Calculated properties

When Sn<sub>2</sub>H<sub>2</sub>Cl<sub>4</sub> (P2<sub>1</sub>/c) (+1% (001) biaxial strain) is calculated with r2SCAN+rVV10, the longest Cl–neighbour distance in the first coordination sphere is 2.357 angstrom.